First-principles data

According to r²SCAN, trigonal Tm2O2(CN2) (P-3m1) (300 K) has a lattice thermal conductivity of 8.7 W/(m K), an isotopically pure lattice thermal conductivity of 8.7 W/(m K), a lattice thermal conductivity in 100 nm grains of 6.2 W/(m K), a lattice thermal diffusivity of 3.8 mm²/s, an isochoric heat capacity of 2.26 MJ/(m³ K) and a heat capacity weighted anharmonic linewidth percent of frequency of 1.8. At the HSE06 + spin-orbit coupling level, conduction electrons in monoclinic scandium(III) telluride (P21/m) shows a Seebeck coefficient at 900 K (doping 1e+18 per cm³) of 25 μV/K, a Seebeck coefficient at 900 K (doping 1e+19 per cm³) of -346 μV/K, a Seebeck coefficient at 900 K (doping 1e+20 per cm³) of -311 μV/K and a Seebeck coefficient at 900 K (doping 1e+21 per cm³) of -123 μV/K. According to r²SCAN, MgRh6Al5 (Immm) has a field gradient Vzz (Mg) of -0.08 ×10²¹ V/m², a field gradient's asymmetry (Mg) of 0.55, a quadrupole coupling size (Mg) of 0.373 MHz and a highest NQR line (Mg) of 0.106 MHz. At the PBEsol level, CuCrO4 (Cmcm) (-0.8% uniaxial strain along [100]) shows a spin polarisation near the Fermi level of -49.09 %, a largest spin moment on one atom of 0.575 μB, an energy relative to the unstrained cell of 0.353 meV/atom and a uniaxial stress, positive in tension of -1.204 GPa.